B1 Bi1 S4 Sn1 in P2_1
functional: r²SCAN+rVV10
11 component of the elastic stiffness tensor in Voigt notation: 37.6 GPa
12 component of the elastic stiffness tensor in Voigt notation: 3.7 GPa
13 component of the elastic stiffness tensor in Voigt notation: 12.8 GPa
22 component of the elastic stiffness tensor in Voigt notation: 105 GPa
23 component of the elastic stiffness tensor in Voigt notation: 3.4 GPa
33 component of the elastic stiffness tensor in Voigt notation: 41.8 GPa

Ti5NbC3 in C2/m
functional: r2SCAN meta-GGA
11 component of the elastic stiffness tensor in Voigt notation: 383 GPa
12 component of the elastic stiffness tensor in Voigt notation: 93.9 GPa
13 component of the elastic stiffness tensor in Voigt notation: 149 GPa
22 component of the elastic stiffness tensor in Voigt notation: 381 GPa
23 component of the elastic stiffness tensor in Voigt notation: 97.4 GPa
33 component of the elastic stiffness tensor in Voigt notation: 381 GPa

Ag2 S2 Se2 Sn1 Sr1 in C2
functional: r²SCAN+rVV10
11 component of the elastic stiffness tensor in Voigt notation: 65.1 GPa
12 component of the elastic stiffness tensor in Voigt notation: 35.1 GPa
13 component of the elastic stiffness tensor in Voigt notation: 38.2 GPa
22 component of the elastic stiffness tensor in Voigt notation: 50.9 GPa
23 component of the elastic stiffness tensor in Voigt notation: 36.8 GPa
33 component of the elastic stiffness tensor in Voigt notation: 76.6 GPa

Al2 Se3 Te1 Zn1 in P1
functional: r²SCAN+rVV10
45 component of the elastic stiffness tensor in Voigt notation: -0.8 GPa
46 component of the elastic stiffness tensor in Voigt notation: 0.2 GPa
56 component of the elastic stiffness tensor in Voigt notation: 1.1 GPa

Nb3S5 in P1
functional: r2SCAN meta-GGA
11 component of the elastic stiffness tensor in Voigt notation: 212 GPa
12 component of the elastic stiffness tensor in Voigt notation: 45.3 GPa
13 component of the elastic stiffness tensor in Voigt notation: 54.5 GPa
22 component of the elastic stiffness tensor in Voigt notation: 142 GPa
23 component of the elastic stiffness tensor in Voigt notation: 46.8 GPa
33 component of the elastic stiffness tensor in Voigt notation: 185 GPa

Ni2AuGa in P4/mmm
functional: r2SCAN meta-GGA
11 component of the elastic stiffness tensor in Voigt notation: 265 GPa
12 component of the elastic stiffness tensor in Voigt notation: 126 GPa
13 component of the elastic stiffness tensor in Voigt notation: 161 GPa
33 component of the elastic stiffness tensor in Voigt notation: 242 GPa
44 component of the elastic stiffness tensor in Voigt notation: 106 GPa
66 component of the elastic stiffness tensor in Voigt notation: 72.7 GPa

BaCa3Si10O6N12 in P1
functional: r2SCAN meta-GGA
24 component of the elastic stiffness tensor in Voigt notation: 12.4 GPa
25 component of the elastic stiffness tensor in Voigt notation: -4.3 GPa
26 component of the elastic stiffness tensor in Voigt notation: 8.7 GPa
34 component of the elastic stiffness tensor in Voigt notation: 3.3 GPa
35 component of the elastic stiffness tensor in Voigt notation: -7.1 GPa
36 component of the elastic stiffness tensor in Voigt notation: 5.4 GPa

Ba-Mg-Pd compound Ba2Mg3Pd2 in C2/m
functional: r2SCAN meta-GGA
11 component of the elastic stiffness tensor in Voigt notation: 53.8 GPa
12 component of the elastic stiffness tensor in Voigt notation: 23.9 GPa
13 component of the elastic stiffness tensor in Voigt notation: 20.2 GPa
22 component of the elastic stiffness tensor in Voigt notation: 60.6 GPa
23 component of the elastic stiffness tensor in Voigt notation: 35.5 GPa
33 component of the elastic stiffness tensor in Voigt notation: 52.6 GPa

P2 Se6 Ti1 in Fdd2
functional: r²SCAN+rVV10
44 component of the elastic stiffness tensor in Voigt notation: 10.6 GPa
55 component of the elastic stiffness tensor in Voigt notation: 0.8 GPa
66 component of the elastic stiffness tensor in Voigt notation: 11.3 GPa

rubidium magnesium rhodium fluoride RbMgRhF6 in Imma
functional: r2SCAN meta-GGA
44 component of the elastic stiffness tensor in Voigt notation: 40.6 GPa
55 component of the elastic stiffness tensor in Voigt notation: 27.2 GPa
66 component of the elastic stiffness tensor in Voigt notation: 29.6 GPa

C5H6BiCl4N in Cc
functional: r²SCAN+rVV10
11 component of the elastic stiffness tensor in Voigt notation: 24.4 GPa
12 component of the elastic stiffness tensor in Voigt notation: 14.5 GPa
13 component of the elastic stiffness tensor in Voigt notation: 5.0 GPa
22 component of the elastic stiffness tensor in Voigt notation: 38.1 GPa
23 component of the elastic stiffness tensor in Voigt notation: 8.9 GPa
33 component of the elastic stiffness tensor in Voigt notation: 20.4 GPa

La-Ru-Al compound La2RuAl3 in P6_3/mmc
functional: r2SCAN meta-GGA
11 component of the elastic stiffness tensor in Voigt notation: 125 GPa
12 component of the elastic stiffness tensor in Voigt notation: 41.4 GPa
13 component of the elastic stiffness tensor in Voigt notation: 66.4 GPa
33 component of the elastic stiffness tensor in Voigt notation: 171 GPa
44 component of the elastic stiffness tensor in Voigt notation: 60.0 GPa

lanthanum manganese carbide La2MnC2 in C2/m
functional: r2SCAN meta-GGA
11 component of the elastic stiffness tensor in Voigt notation: 146 GPa
12 component of the elastic stiffness tensor in Voigt notation: 46.1 GPa
13 component of the elastic stiffness tensor in Voigt notation: 47.3 GPa
22 component of the elastic stiffness tensor in Voigt notation: 187 GPa
23 component of the elastic stiffness tensor in Voigt notation: 37.2 GPa
33 component of the elastic stiffness tensor in Voigt notation: 123 GPa

C10H22Cl2N2O4 in P-1
functional: r²SCAN+rVV10
11 component of the elastic stiffness tensor in Voigt notation: 23.5 GPa
12 component of the elastic stiffness tensor in Voigt notation: 11.9 GPa
13 component of the elastic stiffness tensor in Voigt notation: 13.0 GPa
22 component of the elastic stiffness tensor in Voigt notation: 17.9 GPa
23 component of the elastic stiffness tensor in Voigt notation: 8.8 GPa
33 component of the elastic stiffness tensor in Voigt notation: 22.6 GPa

strontium calcium tungsten nitride Sr2CaWN4 in Pmn2_1
functional: r2SCAN meta-GGA
remark: elastically unstable
11 component of the elastic stiffness tensor in Voigt notation: 114 GPa
12 component of the elastic stiffness tensor in Voigt notation: 77.3 GPa
13 component of the elastic stiffness tensor in Voigt notation: 61.4 GPa
22 component of the elastic stiffness tensor in Voigt notation: 129 GPa
23 component of the elastic stiffness tensor in Voigt notation: 75.2 GPa
33 component of the elastic stiffness tensor in Voigt notation: 80.8 GPa

Ca-Cu compound CaCu in Cmcm
functional: r2SCAN meta-GGA
11 component of the elastic stiffness tensor in Voigt notation: 56.6 GPa
12 component of the elastic stiffness tensor in Voigt notation: 29.5 GPa
13 component of the elastic stiffness tensor in Voigt notation: 30.6 GPa
22 component of the elastic stiffness tensor in Voigt notation: 54.8 GPa
23 component of the elastic stiffness tensor in Voigt notation: 29.2 GPa
33 component of the elastic stiffness tensor in Voigt notation: 70.9 GPa

C10H7N5O2 in Cc
functional: r²SCAN+rVV10
46 component of the elastic stiffness tensor in Voigt notation: 5.3 GPa

manganese palladium nitride Mn2PdN in R-3m
functional: r2SCAN meta-GGA
11 component of the elastic stiffness tensor in Voigt notation: 231 GPa
12 component of the elastic stiffness tensor in Voigt notation: 73.7 GPa
13 component of the elastic stiffness tensor in Voigt notation: 96.9 GPa
33 component of the elastic stiffness tensor in Voigt notation: 283 GPa
44 component of the elastic stiffness tensor in Voigt notation: 68.3 GPa
14 component of the elastic stiffness tensor in Voigt notation: 23.2 GPa

scandium aluminum fluoride Sc2AlF9 in P-3m1
functional: r2SCAN meta-GGA
11 component of the elastic stiffness tensor in Voigt notation: 176 GPa
12 component of the elastic stiffness tensor in Voigt notation: 58.5 GPa
13 component of the elastic stiffness tensor in Voigt notation: 91.3 GPa
33 component of the elastic stiffness tensor in Voigt notation: 144 GPa
44 component of the elastic stiffness tensor in Voigt notation: 91.7 GPa
14 component of the elastic stiffness tensor in Voigt notation: -46.8 GPa

Rh4InBi12 in Im-3
functional: r²SCAN+rVV10
11 component of the elastic stiffness tensor in Voigt notation: 156 GPa
12 component of the elastic stiffness tensor in Voigt notation: 46.1 GPa
44 component of the elastic stiffness tensor in Voigt notation: 28.9 GPa

La-Mg-Ir compound La3Mg7Ir4 in C2/m
functional: r2SCAN meta-GGA
46 component of the elastic stiffness tensor in Voigt notation: 8.6 GPa

samarium gallium antimonide SmGaSb2 in C222_1
functional: r²SCAN+rVV10
44 component of the elastic stiffness tensor in Voigt notation: 33.0 GPa
55 component of the elastic stiffness tensor in Voigt notation: 62.5 GPa
66 component of the elastic stiffness tensor in Voigt notation: 36.2 GPa

neodymium cobalt silicide NdCoSi in P4/nmm
functional: r2SCAN meta-GGA
11 component of the elastic stiffness tensor in Voigt notation: 167 GPa
12 component of the elastic stiffness tensor in Voigt notation: 25.1 GPa
13 component of the elastic stiffness tensor in Voigt notation: 52.2 GPa
33 component of the elastic stiffness tensor in Voigt notation: 65.9 GPa
44 component of the elastic stiffness tensor in Voigt notation: 34.6 GPa
66 component of the elastic stiffness tensor in Voigt notation: 87.6 GPa

zinc nickel oxide ZnNi3O7 in R-3
functional: r²SCAN+U
11 component of the elastic stiffness tensor in Voigt notation: 344 GPa
12 component of the elastic stiffness tensor in Voigt notation: 102 GPa
13 component of the elastic stiffness tensor in Voigt notation: 64.2 GPa
33 component of the elastic stiffness tensor in Voigt notation: 119 GPa
44 component of the elastic stiffness tensor in Voigt notation: 15.6 GPa
14 component of the elastic stiffness tensor in Voigt notation: -1.5 GPa